Electrons in alpha-BeCl2 (Ibam) was studied in HSE06 + spin-orbit coupling, where its peak thermoelectric power factor per relaxation time at 300 K for a thermopower magnitude of 100 μV/K or more equals 3.5 ×10¹⁰ W/(m K² s) and its peak thermoelectric power factor per relaxation time at 600 K for a thermopower magnitude of 100 μV/K or more equals 22 ×10¹⁰ W/(m K² s).
Within r2SCAN + spin-orbit coupling, valence-band holes in ZrGe2F8 (C2/m, monoclinic) is found to have a maximum PF/τ at 300 K of 19 ×10¹⁰ W/(m K² s), a maximum PF/τ at 600 K of 28 ×10¹⁰ W/(m K² s) and a maximum PF/τ at 900 K of 28 ×10¹⁰ W/(m K² s).
Within HSE06 + spin-orbit coupling, holes in SrZnAs2O7 (P21/c) (remark: The holes are so heavy that they may hop rather than move in bands, which the calculation assumes) is found to have a maximum PF/τ at 600 K of 6.1 ×10¹⁰ W/(m K² s) and a maximum PF/τ at 900 K of 6.6 ×10¹⁰ W/(m K² s).
Within HSE06 + spin-orbit coupling, valence-band holes in Ca2Bi2O2S3 (C2/m, monoclinic) is found to have a maximum PF/τ at 300 K of 4.6 ×10¹⁰ W/(m K² s), a maximum PF/τ at 600 K of 15 ×10¹⁰ W/(m K² s) and a maximum PF/τ at 900 K of 27 ×10¹⁰ W/(m K² s).
Electrons in the conduction band of C24H20BRb (I-42m, tetragonal) was studied in r2SCAN + spin-orbit coupling, where its maximum PF/τ at 300 K equals 6.0 ×10¹⁰ W/(m K² s), its maximum PF/τ at 600 K equals 6.7 ×10¹⁰ W/(m K² s) and its maximum PF/τ at 900 K equals 6.8 ×10¹⁰ W/(m K² s).
Valence-band holes in Rb2CO3 (P2_1/c, monoclinic) was studied in HSE06 + spin-orbit coupling (remark: The holes are so heavy that they may hop rather than move in bands, which the calculation assumes), where its maximum PF/τ at 300 K equals 6.0 ×10¹⁰ W/(m K² s), its maximum PF/τ at 600 K equals 5.2 ×10¹⁰ W/(m K² s) and its maximum PF/τ at 900 K equals 4.0 ×10¹⁰ W/(m K² s).
Within HSE06 + spin-orbit coupling, valence-band holes in BaPdTe (I4_1md, tetragonal) is found to have a maximum PF/τ at 600 K of 48 ×10¹⁰ W/(m K² s) and a maximum PF/τ at 900 K of 71 ×10¹⁰ W/(m K² s).
Within r2SCAN + spin-orbit coupling, valence-band holes in LaPS (Pnma, orthorhombic) (remark: The undoped crystal's own electrons and holes change the coefficient by 10 μV/K or more up to 10¹⁹ per cm³ at 600 K and up to 10²⁰ at 900 K, and the second set's often at heavier doping and lower temperature too. Those values, of which some even have their sign reversed, hang on the gap, and on giving electrons and holes the same relaxation time. r2SCAN usually makes a gap too narrow. HSE06 gives these bands a gap of 0.73 eV) is found to have a maximum PF/τ at 300 K of 7.8 ×10¹⁰ W/(m K² s), a maximum PF/τ at 600 K of 16 ×10¹⁰ W/(m K² s) and a maximum PF/τ at 900 K of 22 ×10¹⁰ W/(m K² s).
Within r2SCAN + spin-orbit coupling, valence-band holes in ErBi2O4Br (P4/mmm, tetragonal) is found to have a maximum PF/τ at 300 K of 14 ×10¹⁰ W/(m K² s), a maximum PF/τ at 600 K of 39 ×10¹⁰ W/(m K² s) and a maximum PF/τ at 900 K of 57 ×10¹⁰ W/(m K² s).
Valence-band holes in Cu2HgSnTeSe3 (Cm, monoclinic) was studied in r2SCAN + spin-orbit coupling (remark: The undoped crystal's own electrons and holes change the coefficient by 10 μV/K or more up to 10²⁰ per cm³ at 300 K, up to 10²⁰ at 600 K and up to 10²⁰ at 900 K, and the second set's often at heavier doping and lower temperature too. Those values, of which some even have their sign reversed, hang on the overlap, and on giving electrons and holes the same relaxation time. r2SCAN can close a real gap), where its maximum PF/τ at 300 K equals 9.4 ×10¹⁰ W/(m K² s), its maximum PF/τ at 600 K equals 31 ×10¹⁰ W/(m K² s) and its maximum PF/τ at 900 K equals 51 ×10¹⁰ W/(m K² s).
Within r2SCAN + spin-orbit coupling, holes in CsAs3O8 (C2/c) is found to have a maximum PF/τ at 300 K of 6.3 ×10¹⁰ W/(m K² s), a maximum PF/τ at 600 K of 8.5 ×10¹⁰ W/(m K² s) and a maximum PF/τ at 900 K of 8.4 ×10¹⁰ W/(m K² s).
Valence-band holes in Ba5P4 (Cmce, orthorhombic) was studied in r2SCAN + spin-orbit coupling (remark: The undoped crystal's own electrons and holes change the coefficient by 10 μV/K or more up to 10¹⁸ per cm³ at 900 K, and the second set's often at heavier doping and lower temperature too. Those values hang on the gap, and on giving electrons and holes the same relaxation time. r2SCAN usually makes a gap too narrow. HSE06 gives these bands a gap of 1.52 eV), where its peak thermoelectric power factor per relaxation time at 300 K for a thermopower magnitude of 100 μV/K or more equals 8.8 ×10¹⁰ W/(m K² s).
Holes in YAlS3 (Pnma) was studied in r2SCAN + spin-orbit coupling, where its peak thermoelectric power factor per relaxation time at 300 K for a thermopower magnitude of 100 μV/K or more equals 5.9 ×10¹⁰ W/(m K² s).
Electrons in Ag2BiScS4 (P2/m) was studied in r2SCAN + spin-orbit coupling (remark: The undoped crystal's own electrons and holes change the coefficient by 10 μV/K or more up to 10¹⁸ per cm³ at 900 K, and the second set's often at heavier doping and lower temperature too. Those values hang on the gap, and on giving electrons and holes the same relaxation time. r2SCAN usually makes a gap too narrow. HSE06 gives these bands a gap of 1.15 eV), where its maximum PF/τ at 300 K equals 20 ×10¹⁰ W/(m K² s), its maximum PF/τ at 600 K equals 49 ×10¹⁰ W/(m K² s) and its maximum PF/τ at 900 K equals 65 ×10¹⁰ W/(m K² s).
Valence-band holes in AgSc(SO4)2 (C2/m, monoclinic) was studied in HSE06 + spin-orbit coupling, where its maximum PF/τ at 300 K equals 11 ×10¹⁰ W/(m K² s), its maximum PF/τ at 600 K equals 11 ×10¹⁰ W/(m K² s) and its maximum PF/τ at 900 K equals 9.1 ×10¹⁰ W/(m K² s).
Electrons in the conduction band of Zn2GeTe4 (I-42m, tetragonal) was studied in HSE06 + spin-orbit coupling, where its maximum PF/τ at 300 K equals 4.7 ×10¹⁰ W/(m K² s), its maximum PF/τ at 600 K equals 16 ×10¹⁰ W/(m K² s) and its maximum PF/τ at 900 K equals 29 ×10¹⁰ W/(m K² s).
Electrons in the conduction band of Zn4B6O12Se (I-43m, cubic) was studied in HSE06 + spin-orbit coupling, where its maximum PF/τ at 300 K equals 2.8 ×10¹⁰ W/(m K² s), its maximum PF/τ at 600 K equals 7.8 ×10¹⁰ W/(m K² s) and its maximum PF/τ at 900 K equals 14 ×10¹⁰ W/(m K² s).
Valence-band holes in Cu2InBS4 (I-4, tetragonal) was studied in HSE06 + spin-orbit coupling, where its maximum PF/τ at 300 K equals 41 ×10¹⁰ W/(m K² s), its maximum PF/τ at 600 K equals 69 ×10¹⁰ W/(m K² s) and its maximum PF/τ at 900 K equals 78 ×10¹⁰ W/(m K² s).
Electrons in the conduction band of SrCa3Sn2 (Pmc2_1, orthorhombic) was studied in r2SCAN + spin-orbit coupling (remark: The undoped crystal's own electrons and holes change the coefficient by 10 μV/K or more up to 10¹⁸ per cm³ at 600 K and up to 10¹⁹ at 900 K, and the second set's often at heavier doping and lower temperature too. Those values hang on the gap, and on giving electrons and holes the same relaxation time. r2SCAN usually makes a gap too narrow. HSE06 gives these bands a gap of 0.57 eV), where its peak thermoelectric power factor per relaxation time at 300 K for a thermopower magnitude of 100 μV/K or more equals 6.7 ×10¹⁰ W/(m K² s).
Electrons in ZrMo2O8 (P-3m1) was studied in r2SCAN + spin-orbit coupling, where its maximum PF/τ at 300 K equals 14 ×10¹⁰ W/(m K² s), its maximum PF/τ at 600 K equals 34 ×10¹⁰ W/(m K² s) and its maximum PF/τ at 900 K equals 50 ×10¹⁰ W/(m K² s).
Valence-band holes in Ag2SiTe2Se (Cmc2_1, orthorhombic) was studied in r2SCAN + spin-orbit coupling (remark: The undoped crystal's own electrons and holes change the coefficient by 10 μV/K or more up to 10¹⁸ per cm³ at 600 K and up to 10¹⁹ at 900 K, and the second set's often at heavier doping and lower temperature too. Those values hang on the gap, and on giving electrons and holes the same relaxation time. r2SCAN usually makes a gap too narrow. HSE06 gives these bands a gap of 1.03 eV), where its peak thermoelectric power factor per relaxation time at 600 K for a thermopower magnitude of 100 μV/K or more equals 17 ×10¹⁰ W/(m K² s).
Electrons in the conduction band of MoGe2 (Pnma, orthorhombic) was studied in r2SCAN + spin-orbit coupling (remark: The undoped crystal's own electrons and holes change the coefficient by 10 μV/K or more up to 10²⁰ per cm³ at 300 K, up to 10²⁰ at 600 K and up to 10²¹ at 900 K, and the second set's often at heavier doping and lower temperature too. Those values, of which some even have their sign reversed, hang on the overlap, and on giving electrons and holes the same relaxation time), where its maximum PF/τ at 300 K equals 3.2 ×10¹⁰ W/(m K² s), its maximum PF/τ at 600 K equals 9.5 ×10¹⁰ W/(m K² s) and its maximum PF/τ at 900 K equals 16 ×10¹⁰ W/(m K² s).
Within HSE06 + spin-orbit coupling, valence-band holes in Ba2Sb2O2Se3 (C2/m, monoclinic) is found to have a maximum PF/τ at 300 K of 9.9 ×10¹⁰ W/(m K² s), a maximum PF/τ at 600 K of 30 ×10¹⁰ W/(m K² s) and a maximum PF/τ at 900 K of 49 ×10¹⁰ W/(m K² s).
Within HSE06 + spin-orbit coupling, valence-band holes in Ba3Mo2O9 (R-3c, rhombohedral) (remark: The holes are so heavy that they may hop rather than move in bands, which the calculation assumes) is found to have a maximum PF/τ at 300 K of 6.0 ×10¹⁰ W/(m K² s), a maximum PF/τ at 600 K of 6.4 ×10¹⁰ W/(m K² s) and a maximum PF/τ at 900 K of 6.1 ×10¹⁰ W/(m K² s).
Within HSE06 + spin-orbit coupling, valence-band holes in SrCa2SbN (P4/mmm, tetragonal) is found to have a maximum PF/τ at 300 K of 3.9 ×10¹⁰ W/(m K² s), a maximum PF/τ at 600 K of 11 ×10¹⁰ W/(m K² s) and a maximum PF/τ at 900 K of 23 ×10¹⁰ W/(m K² s).
Electrons in SnGe4O9 (C2) was studied in r2SCAN + spin-orbit coupling, where its maximum PF/τ at 300 K equals 16 ×10¹⁰ W/(m K² s), its maximum PF/τ at 600 K equals 34 ×10¹⁰ W/(m K² s) and its maximum PF/τ at 900 K equals 39 ×10¹⁰ W/(m K² s).
Within r2SCAN + spin-orbit coupling, electrons in Zn4BeS5 (I-4m2) is found to have a peak thermoelectric power factor per relaxation time at 300 K for a thermopower magnitude of 100 μV/K or more of 1.9 ×10¹⁰ W/(m K² s) and a peak thermoelectric power factor per relaxation time at 600 K for a thermopower magnitude of 100 μV/K or more of 5.2 ×10¹⁰ W/(m K² s).
Within HSE06 + spin-orbit coupling, electrons in the conduction band of Ga2AlSb3 (I-4m2, tetragonal) is found to have a maximum PF/τ at 300 K of 19 ×10¹⁰ W/(m K² s), a maximum PF/τ at 600 K of 43 ×10¹⁰ W/(m K² s) and a maximum PF/τ at 900 K of 84 ×10¹⁰ W/(m K² s).
Within HSE06 + spin-orbit coupling, valence-band holes in Be2GeSiP4 (I-4, tetragonal) is found to have a peak thermoelectric power factor per relaxation time at 300 K for a thermopower magnitude of 100 μV/K or more of 15 ×10¹⁰ W/(m K² s).
Electrons in PtSnSe4 (C2/m) was studied in HSE06 + spin-orbit coupling, where its peak thermoelectric power factor per relaxation time at 300 K for a thermopower magnitude of 100 μV/K or more equals 21 ×10¹⁰ W/(m K² s).
Within HSE06 + spin-orbit coupling, electrons in Sr2Nb2O7 (C2/m) is found to have a maximum PF/τ at 300 K of 20 ×10¹⁰ W/(m K² s), a maximum PF/τ at 600 K of 21 ×10¹⁰ W/(m K² s) and a maximum PF/τ at 900 K of 19 ×10¹⁰ W/(m K² s).
Within HSE06 + spin-orbit coupling, valence-band holes in ZrNiGe half-Heusler is found to have a maximum PF/τ at 300 K of 17 ×10¹⁰ W/(m K² s), a maximum PF/τ at 600 K of 43 ×10¹⁰ W/(m K² s) and a maximum PF/τ at 900 K of 73 ×10¹⁰ W/(m K² s).